{"formula": "Zr2Au2In (1 0 0)", "sg": "P4/mbm, no. 127", "case": "a half layer of In termination above Au", "xc": "r²SCAN", "outward displacement of the outermost In atoms relative to the slab centre [angstrom]": -0.14}
{"formula": "GeF3 (1 0 0)", "sg": "Fm-3m, no. 225", "case": "F termination above Ge2F4", "xc": "r²SCAN", "outward displacement of the outermost F atoms relative to the slab centre [angstrom]": -0.27}
{"formula": "Fe(SO4)2", "sg": "C2/m", "case": "(11-2) surface, ending in O over O (out of SO), S (out of SO), O, O, O, O (out of SO), Fe, S (out of SO) and O", "xc": "r2SCAN+rVV10", "outward displacement of the outermost O atoms relative to the slab centre [angstrom]": -0.42}
{"formula": "Sc3PN (1 3 0)", "sg": "Cmcm, no. 63", "case": "P termination above Sc", "xc": "r²SCAN", "outward displacement of the outermost P atoms relative to the slab centre [angstrom]": 0.05}
{"formula": "Sr3ScCrO6 (11-20)", "sg": "R-3c, no. 167", "case": "2 Sr termination above 2 O", "xc": "r2SCAN+U", "outward displacement of the outermost Sr atoms relative to the slab centre [angstrom]": -0.20}
{"formula": "La2PdSb2 (10-10)", "sg": "P63mc, no. 186", "case": "La (out of La2Sb) termination above a half layer of Pd2Sb2, LaSb (out of La2Sb) and La2Sb", "xc": "r2SCAN+rVV10", "outward displacement of the outermost La atoms relative to the slab centre [angstrom]": -0.27}
{"formula": "BaCoN3", "sg": "C2/m", "case": "(010) surface, ending in BaCoN3 over BaCoN3", "xc": "r²SCAN", "outward displacement of the outermost N atoms relative to the slab centre [angstrom]": -0.11, "outward displacement of the outermost Ba atoms relative to the slab centre [angstrom]": -0.18, "outward displacement of the outermost Co atoms relative to the slab centre [angstrom]": -0.03}
{"formula": "Pd4S (tetrapalladium sulfide)", "sg": "P-421c, no. 114", "case": "(1 0 0) face, a half layer of S termination above Pd", "xc": "r²SCAN", "outward displacement of the outermost S atoms relative to the slab centre [angstrom]": -0.14}
{"formula": "Ga4GeSb2Te (1 0 1)", "sg": "I-42m, no. 121", "case": "a half layer of Te termination above Ga", "xc": "r2SCAN+rVV10", "outward displacement of the outermost Te atoms relative to the slab centre [angstrom]": -0.01}
{"formula": "Zr5AlPb3 (10-10)", "sg": "P63/mcm, no. 193", "case": "Pb termination above Zr", "xc": "r²SCAN", "outward displacement of the outermost Pb atoms relative to the slab centre [angstrom]": 0.07}
{"formula": "Bi-IV", "sg": "Cmce", "case": "(001) surface, ending in half a plane of Bi over Bi", "xc": "r2SCAN+rVV10", "outward displacement of the outermost Bi atoms relative to the slab centre [angstrom]": -0.79}
{"formula": "BaCo2(AsO4)2 (BCAO)", "sg": "R-3, no. 148", "case": "(01-15) face, O termination above O", "xc": "r2SCAN+U", "outward displacement of the outermost O atoms relative to the slab centre [angstrom]": 0.07}
{"formula": "Sr2InGa2 (2 0 -1)", "sg": "C2/m, no. 12", "case": "Sr termination above SrGa", "xc": "r²SCAN", "outward displacement of the outermost Sr atoms relative to the slab centre [angstrom]": -0.01}
{"formula": "V5Te8", "sg": "C2/m", "case": "(001) surface, ending in half a plane of V over Te", "xc": "r2SCAN+rVV10", "outward displacement of the outermost V atoms relative to the slab centre [angstrom]": -1.88}
{"formula": "Hf3Ge (0 0 1)", "sg": "P42/n, no. 86", "case": "Hf (out of HfGe) termination above Ge (out of HfGe), Hf, 2 Hf, Hf, HfGe and HfGe", "xc": "r²SCAN", "outward displacement of the outermost Hf atoms relative to the slab centre [angstrom]": -0.31}
{"formula": "NiTi3S6", "sg": "R-3", "case": "(11-26) surface, ending in 3 S over NiTi3", "xc": "r²SCAN", "outward displacement of the outermost S atoms relative to the slab centre [angstrom]": -0.02}
{"formula": "Ca5CuO6 (1 3 1)", "sg": "C2/m, no. 12", "case": "Ca5CuO6 termination above Ca5CuO6", "xc": "r²SCAN", "outward displacement of the outermost Cu atoms relative to the slab centre [angstrom]": -0.13}
{"formula": "LiErSe2 (0001)", "sg": "R-3m, no. 166", "case": "a half layer of Li termination above Se", "xc": "r²SCAN", "outward displacement of the outermost Li atoms relative to the slab centre [angstrom]": -0.68}
{"formula": "Sb2F7 (0 1 1)", "sg": "P21/m, no. 11", "case": "a half layer of F termination above a half layer of F and F", "xc": "r2SCAN+rVV10", "outward displacement of the outermost F atoms relative to the slab centre [angstrom]": -0.20}
{"formula": "SrNi2(PO4)2 (0 0 1)", "sg": "P-1, no. 2", "case": "Sr termination above 2 O", "xc": "r2SCAN+U", "outward displacement of the outermost Sr atoms relative to the slab centre [angstrom]": -0.33}
{"formula": "La2RhN3 (0 0 1)", "sg": "Immm, no. 71", "case": "N termination above La", "xc": "r²SCAN", "outward displacement of the outermost N atoms relative to the slab centre [angstrom]": -0.02}
{"formula": "Y4Fe3B6 (1 1 0)", "sg": "C2/m, no. 12", "case": "a half layer of B termination above Y, Y, 2 B and Fe", "xc": "r²SCAN", "outward displacement of the outermost B atoms relative to the slab centre [angstrom]": -0.16}
{"formula": "LiSr2Fe2N3", "sg": "C2/c", "case": "(010) surface, ending in 2 Sr over N", "xc": "r²SCAN", "outward displacement of the outermost Sr atoms relative to the slab centre [angstrom]": -0.14}
{"formula": "Ca2LaRuO6 (0 1 0)", "sg": "Pc, no. 7", "case": "O termination above O and CaO", "xc": "r²SCAN", "outward displacement of the outermost O atoms relative to the slab centre [angstrom]": -0.40}